Simulation summary

Crystal & Symmetry & Functional & Remark & Magnetic moment [μB per formula unit] \\
\hline
cubic Hg1 K1 Na1 Te1 & F-43m, No. 216 & r2SCAN+rVV10 & - & 0.00 \\
tetragonal Ca1 Na1 Sb1 & P4/nmm, No. 129 & r2SCAN+rVV10 & - & 0.00 \\
rhombohedral Cr3 Si2 V3 & R32, No. 155 & r2SCAN & - & 0.00 \\
cubic Ca1 Dy1 H6 Re1 & F-43m, No. 216 & r2SCAN & 4f moments left out & 0.00 \\
trigonal Mo2 Se2 Te4 V1 & P3m1, No. 156 & SCAN+rVV10 & - & 1.07 \\
rhombohedral Cl12 Co1 Y7 & R-3, No. 148 & r2SCAN+rVV10 & - & 0.00 \\
Sr2CaSbO6 & C2/m & r2SCAN & - & 1.0 \\
Y2CrTe4 & P2/m & PBE & - & 3.99 \\
cubic Cr6 Ge3 Si1 V6 & Pa-3, No. 205 & r2SCAN & - & 1.21 \\
monoclinic Co1 Ni4 Pd1 & P2/m, No. 10 & HSE06 & doubtful: it relaxed to a cell whose proportions differ from the given one's by over 8%; another spin order may be lower & 5.77 \\
high-temperature hexagonal cesium trichlorocuprate(II) & - & r2SCAN+rVV10 & - & 1.0 \\
L10-ordered PdFe & - & PBE & - & 3.21 \\
tetragonal Nb3 Te1 & P4/nmm, No. 129 & rev-vdW-DF2 & - & 0.00 \\
tetragonal Cs1 Pb1 & P42/nmc, No. 137 & r2SCAN & - & 0.00 \\
cubic yttrium trifluoride (YF3) & Pm-3m, No. 221 & PBE & - & 0.00 \\
rhombohedral Cd2 Pt3 & R32, No. 155 & r2SCAN & - & 0.00 \\
Ru2HfGe & Fm-3m & r2SCAN & - & 0.00 \\
rhombohedral Li2 Si1 & R-3m, No. 166 & r2SCAN & - & 0.00 \\
orthorhombic Ge1 Te4 Zr1 & Cmc21, No. 36 & r2SCAN+rVV10 & - & 0.00 \\
cubic Hf1 Ir1 Mn1 Rh1 & F-43m, No. 216 & PBEsol & - & 4.8 \\
Y3CoSi5 & P-62m & r2SCAN+rVV10 & the magnetic order is undecided & 0.00 \\
Co3Ge2 & P-6m2 & PBE & other calculations of this phase find no net moment & 1.94 \\
rutile-type rhodium dioxide & - & r2SCAN & - & 0.71 \\
TaBe4C3 & P3m1 & r2SCAN & the magnetic order is undecided & 0.31 \\